First-principles data

According to r2SCAN, monoclinic Pt$_2$LaGe$_2$ (P2$_1$/c, #14) has a n(Ge 4s) per atom summed over filled states of 1.4, a mean energy of the filled germanium 4s states measured from the Fermi level of -9.12 eV, a n(Ge 4p) per atom summed over filled states of 2.8 and a mean energy of the filled germanium 4p states measured from the Fermi level of -3.74 eV.
According to r2SCAN, KBC$_9$N$_3$F$_5$ (P2$_1$/c, #14) has a n(N 2p) per atom summed over filled states of 3.6, a centroid of the occupied N 2p PDOS (E$_{VBM}$ = 0) of -2.91 eV, a n(F 2p) per atom summed over filled states of 5.3 and a centroid of the occupied F 2p PDOS (E$_{VBM}$ = 0) of -5.87 eV.
According to r2SCAN, HfO₇Si₂Sr (C2) has a n(Hf 5d) per atom summed over filled states of 1.7, a centroid of the occupied Hf 5d PDOS (E$_{VBM}$ = 0) of -3.23 eV, a n(Si 3p) per atom summed over filled states of 0.9, a centroid of the occupied Si 3p PDOS (E$_{VBM}$ = 0) of -4.00 eV, a n(O 2p) per atom summed over filled states of 5.1 and a centroid of the occupied O 2p PDOS (E$_{VBM}$ = 0) of -2.32 eV.
According to r2SCAN, NdPdAs (P63/mmc) has a n(As 4p) per atom summed over filled states of 3.9 and a mean energy of the filled arsenic 4p states measured from the Fermi level of -3.59 eV.